MACE-MPA-0 (machine-learned potential) run on ordered Cd₀.₂₅Zn₀.₇₅Te₀.₂₅Se₀.₇₅ (space group Pm) finished: G_Hill = 20.55 GPa, isotropic Young's modulus in the Voigt–Reuss–Hill (VRH) scheme = 53.99 GPa, ω_max(Γ) of the simulation cell = 198.7 1/cm, mixing enthalpy with respect to Pmm2 CdZn₃Se₄ and Pmm2 CdZn₃Te₄ = 16.87 meV/atom, ν (Hill average) = 0.314, longitudinal sound velocity v_l (polycrystalline) = 3.802 km s⁻¹